- BiPd5Sn (P4/mmm): r2SCAN meta-GGA imaginary part of the interband dielectric function at 0.5 eV 72, imaginary part of the interband dielectric function at 0.75 eV 44, imaginary part of the interband dielectric function at 1 eV 37, imaginary part of the interband dielectric function at 1.25 eV 36, imaginary part of the interband dielectric function at 1.5 eV 35, imaginary part of the interband dielectric function at 2 eV 19
- GaMg2Sr (Cmcm): r2SCAN meta-GGA imaginary part of the interband dielectric function at 3 eV 7.2, imaginary part of the interband dielectric function at 5 eV 2.7
- Al4Cu3PtY2 (P-4m2): r2SCAN meta-GGA imaginary part of the interband dielectric function at 0.5 eV 80, imaginary part of the interband dielectric function at 0.75 eV 44, imaginary part of the interband dielectric function at 1 eV 33, imaginary part of the interband dielectric function at 1.25 eV 21, imaginary part of the interband dielectric function at 1.5 eV 18, imaginary part of the interband dielectric function at 2 eV 9.1
- AlBaSn (P6_3/mmc): r2SCAN meta-GGA imaginary part of the interband dielectric function at 0.5 eV 19, imaginary part of the interband dielectric function at 0.75 eV 15, imaginary part of the interband dielectric function at 1 eV 6.8, imaginary part of the interband dielectric function at 1.25 eV 5.8, imaginary part of the interband dielectric function at 1.5 eV 12, imaginary part of the interband dielectric function at 2 eV 18
- V3MoB4 (Pmm2): r2SCAN meta-GGA imaginary part of the interband dielectric function at 3 eV 16, imaginary part of the interband dielectric function at 5 eV 14
- BaCa2Ge2 (P2_1/m): r2SCAN meta-GGA imaginary part of the interband dielectric function at 0.5 eV 3.0, imaginary part of the interband dielectric function at 0.75 eV 2.8, imaginary part of the interband dielectric function at 1 eV 2.4, imaginary part of the interband dielectric function at 1.25 eV 4.7, imaginary part of the interband dielectric function at 1.5 eV 8.5, imaginary part of the interband dielectric function at 2 eV 14
- AsCSc2 (P6_3/mmc): r2SCAN meta-GGA imaginary part of the interband dielectric function at 3 eV 7.0, imaginary part of the interband dielectric function at 5 eV 7.6
- BaLaSe2 (R-3m): r2SCAN+rVV10 imaginary part of the interband dielectric function at 0.5 eV 4.1, imaginary part of the interband dielectric function at 0.75 eV 1.8, imaginary part of the interband dielectric function at 1 eV 0.74, imaginary part of the interband dielectric function at 1.25 eV 0.67, imaginary part of the interband dielectric function at 1.5 eV 0.91, imaginary part of the interband dielectric function at 2 eV 1.7
- In2Mg5Pd (I4/mmm): r2SCAN meta-GGA imaginary part of the interband dielectric function at 3 eV 7.0, imaginary part of the interband dielectric function at 5 eV 2.1
- NaPaSe2 (R-3m): r2SCAN+rVV10 imaginary part of the interband dielectric function at 3 eV 2.1, imaginary part of the interband dielectric function at 5 eV 4.7
- La2RuIn3 (P63/mmc): r2SCAN meta-GGA imaginary part of the interband dielectric function at 0.5 eV 34, imaginary part of the interband dielectric function at 0.75 eV 45, imaginary part of the interband dielectric function at 1 eV 37, imaginary part of the interband dielectric function at 1.25 eV 27, imaginary part of the interband dielectric function at 1.5 eV 26, imaginary part of the interband dielectric function at 2 eV 27
- CaPY2 (R-3m): r2SCAN+rVV10 imaginary part of the interband dielectric function at 3 eV 5.1, imaginary part of the interband dielectric function at 5 eV 5.7
- Cs4KMg3F12 (Im-3m): r2SCAN meta-GGA imaginary part of the interband dielectric function at 3 eV 0.00, imaginary part of the interband dielectric function at 5 eV 0.00
- RuSc3Te2Zr3 (P-62m): r2SCAN meta-GGA imaginary part of the interband dielectric function at 3 eV 13, imaginary part of the interband dielectric function at 5 eV 7.2
- Ba2Ag2Au (Amm2): r2SCAN meta-GGA imaginary part of the interband dielectric function at 3 eV 5.2, imaginary part of the interband dielectric function at 5 eV 4.9
- Al2RhSc (Cmcm): r2SCAN meta-GGA imaginary part of the interband dielectric function at 3 eV 12, imaginary part of the interband dielectric function at 5 eV 8.0